Calculated properties

Formula  Symmetry  Method  Result
orthorhombic AuAgCs2Cl5F  Fmm2  PBEsol+D3  unit cell volume 1069 Å³; number of formula units Z 4; volume per atom 26.73 Å³
ZnSiO3  C2/m  PBE  conventional cell volume (Z = 4) 196.4 Å³
Rb2LuScS4  P2/m  mBEEF  cell volume V 205.6 Å³; number of formula units Z 1; volume per atom 25.71 Å³
triclinic In2CuAgSe2S2  P1  r²SCAN+rVV10+SOC  cell volume V (8 atoms) 192.6 Å³
YbPdIr  Imma  SevenNet-l3i5 (machine-learned potential)  cell volume V 218.9 Å³; number of atoms in the cell 12
monoclinic CdZn2Be3Se3Te3  Cm  r2SCAN  unit-cell volume 572.6 Å³; number of atoms in the cell 24
orthorhombic GaAl3Zn4Ca2  C222  PBEsol  cell volume 371.5 Å³; number of formula units Z 2
wurtzite SnC  P63mc  PBE  conventional cell volume (Z = 2) 65.68 Å³
orthorhombic Pt2Mg5Ba  Immm  SevenNet-l3i5 (machine-learned potential)  unit cell volume (16 atoms) 386.8 Å³
tetragonal Au2PtLa  I4/mmm  LDA  unit cell volume (8 atoms) 156.7 Å³
L21 AlNi2Hf  -  HISS  unit cell volume (16 atoms) 220.0 Å³
orthorhombic Sc4Sb3Se  Pmm2  PET-OMat-S (machine-learned potential)  unit-cell volume 199.7 Å³; number of atoms in the cell 8
monoclinic SnNaRbO3  C2/c  r²SCAN+rVV10  unit cell volume 383.3 Å³; number of formula units Z 4; volume per atom 15.97 Å³
tetragonal Hg4CdSe2Te3  I-4m2  Stillinger-Weber (force field)  unit cell volume (20 atoms) 629.2 Å³
orthorhombic Ti2PbCaO6  Cmc21  r2SCAN  volume of the conventional unit cell 476.8 Å³; number of atoms in the cell 40; volume per atom 11.92 Å³
cubic Mo4GeSn3  P-43m  HSE06  conventional cell volume 228.1 Å³; number of formula units Z 1